We ran r2SCAN+rVV10 on NaAs2F7 (No. 59) and found that its cell volume V (Z = 2) is 273.2 Å³ and its volume per atom is 13.66 Å³. We ran PBEsol on Si2GeSn (No. 160) and found that its cell volume V (hexagonal axes, 12 atoms) is 289.0 Å³. When cotunnite PbCl2 is calculated with PET-MAD-S 1.6 (machine-learned potential), the cell volume V is 329.0 Å³ and the number of atoms in the cell is 12. We ran MACE-MPA-0 (machine-learned potential) on zinc tantalum oxide (ZnTa2O6) (No. 12) and found that its cell volume V (Z = 2) is 228.2 Å³. When ZrCoZn11 (C2/m) is calculated with r2SCAN, the cell volume V (26 atoms) is 370.5 Å³. We ran r2SCAN+rVV10 on Ti2OCl (No. 164) and found that its cell volume V (Z = 2) is 113.2 Å³ and its volume per atom is 14.15 Å³. When double perovskite ReCrCa2O6 is calculated with r2SCAN+U, the cell volume V is 224.4 Å³ and the number of atoms in the cell is 20. When gadolinium bismuth oxide (GdBi3O6) (No. 12) is calculated with r2SCAN+rVV10, the cell volume V is 710.8 Å³ and the number of formula units Z is 4. When zinc nitride (ZnN6) (No. 5) is calculated with HISS+SOC, the cell volume V (28 atoms) is 411.5 Å³ and the volume per atom is 14.70 Å³. When TlAgMnSnI6 (R3) is calculated with r2SCAN, the cell volume V (hexagonal axes, Z = 3) is 1142 Å³. We ran r2SCAN on Al4CON2 (I-42m) and found that its cell volume V (16 atoms) is 172.3 Å³. When In3BAs4 (Cm) is calculated with PBEsol, the cell volume V (16 atoms) is 382.2 Å³.